Ca2 In1 (Pnma, no. 62) by r2SCAN => net moment 0.00 μB/formula unit
AgFeS2O8 (C2/m) by r2SCAN => net magnetic moment 0.00 μB/formula unit
O4 P1 Rh1 Sn3 (R3, no. 146) by r²SCAN+rVV10 => total magnetic moment 0.00 μB/formula unit
O3-nickel(IV) oxide by r²SCAN+U => net magnetic moment 0.00 μB per formula unit
Cl1 Cu1 F1 (Pmmn, no. 59) by r²SCAN+rVV10 => net magnetic moment 0.00 μB per formula unit
Cl7 Cr2 Cs2 Rb1 (I4/mmm, no. 139) by r²SCAN+U+rVV10 => total spin moment per formula unit 8.00 μB
Cd1 Ga4 Sb4 Se1 (Imm2, no. 44) by HSE06+D3 => total spin moment 0.00 μB per formula unit
Ga1 Mg1 Yb1 (P6̄2m, no. 189) by r2SCAN => magnetic moment per formula unit 0.00 μB
beta-copper(I) aluminate by r2SCAN => total magnetic moment 0.00 μB/formula unit
Fe1 La2 Li1 O6 (R3̄, no. 148) by r2SCAN => total spin moment 0.00 μB/formula unit
Gd2S3-type yttrium(III) oxide (Pnma, no. 62) by r²SCANh => total magnetic moment per formula unit 0.00 μB
Bi2 Ca1 Se4 (R3̄m, no. 166) by r²SCAN+rVV10 => magnetic moment 0.00 μB/formula unit
Ga1 Mo1 O3 (P6₃/mmc, no. 194) by r²SCAN+U => total magnetic moment per formula unit 0.00 μB
Mn2 Ni6 Pd3 Pt1 (Pmm2, no. 25) by PBE (remark: another spin order may be lower) => net moment 12.80 μB per formula unit
Co1 Pd4 Sc5 (P4/mmm, no. 123) by r2SCAN => net magnetic moment per formula unit 0.52 μB
Al1 Co1 Hg1 Rh1 (F4̄3m, no. 216) by LDA => total magnetic moment 0.00 μB per formula unit
K2CrH5 (P4/mmm) by optB86b-vdW => total spin moment 0.00 μB/formula unit
Cl5 Co1 Ti1 (C2/m, no. 12) by r²SCAN+U+rVV10 => total magnetic moment 0.00 μB per formula unit
Ba4Ru2TaNbO12 (I4/mmm) by PBE (remark: another spin order may be lower) => net magnetic moment per formula unit 2.13 μB
Hf1 Li2 Ni1 O4 (P2/m, no. 10) by r²SCAN+U => magnetic moment 0.00 μB/formula unit
O6 Ta3 Y1 (P6̄2m, no. 189) by r2SCAN => total magnetic moment per formula unit 0.00 μB
C₆H₈BN₃ (Cc, no. 9) by r²SCAN+D4 => total magnetic moment 0.00 μB/formula unit
Bi2 F3 K1 O2 (I4/mmm, no. 139) by r2SCAN => magnetic moment per formula unit 0.00 μB
Cs3LuAs2 (Ibam) by r2SCAN => net magnetic moment per formula unit 0.00 μB